Computed values

When Pd<sub>3</sub>Ag<sub>5</sub> [Cmmm, orthorhombic] is calculated with r2SCAN, the energy above hull is 4 meV/atom, the cohesive energy is 3.40 eV/atom, the states at Fermi level is 0.28 per eV per atom, the unenhanced Sommerfeld coefficient is 5.28 mJ/(mol K²) and the density is 10.94 g/cm³. When NbMnCo<sub>4</sub> [F-43m, cubic] is calculated with r2SCAN, the energy above hull is 21 meV/atom, the cohesive energy is 4.89 eV/atom, the states at Fermi level is 0.86 per eV per atom, the unenhanced Sommerfeld coefficient is 12.12 mJ/(mol K²) and the density is 8.57 g/cm³. We ran r2SCAN on Zr<sub>2</sub>W<sub>4</sub>Al<sub>3</sub>C<sub>3</sub> [C2/c, monoclinic] and found that its energy above hull is 29 meV/atom, its cohesive energy is 6.82 eV/atom, its states at Fermi level is 0.45 per eV per atom, its unenhanced Sommerfeld coefficient is 12.7 mJ/(mol K²), its density is 10.13 g/cm³ and its formation energy with spin-orbit coupling is -0.397 eV/atom. We ran r2SCAN on Ti<sub>2</sub>Mo [C2/m, monoclinic] and found that its energy above hull is 0.0 meV/atom, its cohesive energy is 5.09 eV/atom, its states at Fermi level is 1.00 per eV per atom, its unenhanced Sommerfeld coefficient is 7.11 mJ/(mol K²) and its density is 6.50 g/cm³. We ran r2SCAN on Cm [Fm-3m, cubic] and found that its energy above hull is 0.0 meV/atom, its cohesive energy is 3.78 eV/atom, its states at Fermi level is 1.09 per eV per atom, its unenhanced Sommerfeld coefficient is 3.10 ×10⁻⁴ k_B/K per atom, its density is 13.13 g/cm³ and its net moment is 0.00 μB per formula unit. We ran r2SCAN on Fe3RuRh12 [P4/mmm] and found that its energy above hull is 19 meV/atom, its cohesive energy is 5.42 eV/atom, its states at Fermi level is 0.85 per eV per atom, its unenhanced Sommerfeld coefficient is 32.0 mJ/(mol K²) and its density is 11.54 g/cm³. We ran r2SCAN on LaSn [Cmmm, orthorhombic] and found that its energy above hull is 91 meV/atom, its cohesive energy is 4.42 eV/atom, its states at Fermi level is 0.53 per eV per atom, its unenhanced Sommerfeld coefficient is 2.48 mJ/(mol K²), its density is 7.13 g/cm³ and its formation energy with spin-orbit coupling is -0.831 eV/atom. We ran r²SCAN+U on CuMnAsO6 [P-31c] and found that its energy above hull is 112 meV/atom, its states at Fermi level is 0.24 per eV per atom, its unenhanced Sommerfeld coefficient is 5.22 mJ/(mol K²) and its density is 5.63 g/cm³.